First-principles data

According to r2SCAN meta-GGA, eta-AuSn4 (space group Ccce) has a cell volume V (Z = 4) of 509.6 Å³.
According to r2SCAN meta-GGA, Pd5AuCd2 (space group I4/mmm) has a cell volume V (Z = 2) of 261.2 Å³.
At the r2SCAN+D3(BJ)-ATM level, La2Pd6Sn (space group P-3m1) shows a cell volume V (9 atoms) of 178.1 Å³.
According to r2SCAN meta-GGA, CuIn4Nb5O20 (space group P-1) has a cell volume V (Z = 2) of 712.2 Å³.
According to MACE-MPA-0+D3(BJ) (machine-learned potential), Al4As3Sb (space group P-4m2) has a cell volume V of 192.2 Å³ and a number of formula units Z of 1.
At the r2SCAN meta-GGA level, Ca3Ga2O6 (space group Pmc21) shows a cell volume V of 530.6 Å³ and a number of formula units Z of 4.
According to SevenNet-0 (machine-learned potential), CoNi2Ge6 (space group P-3m1) has a cell volume V (Z = 1) of 140.3 Å³ and a volume per atom of 15.59 Å³.
At the GGA-PBE level, ScTaO4 (space group C2/c) shows a cell volume V (Z = 4) of 271.5 Å³.
At the r2SCAN meta-GGA level, Cr3AlC (space group Pm-3m) shows a cell volume V of 61.35 Å³ and a number of atoms in the cell of 5.
At the r2SCAN+rVV10 level, ThOsBe (space group Imma) shows a cell volume V of 205.8 Å³ and a number of formula units Z of 4.
At the GGA-PBEsol level, TlNa2CuO2 (space group I4mm) shows a cell volume V of 192.9 Å³ and a number of atoms in the cell of 12.
According to GGA-PBEsol, Na2SrP4O12 (space group C2) has a cell volume V of 546.8 Å³ and a number of atoms in the cell of 38.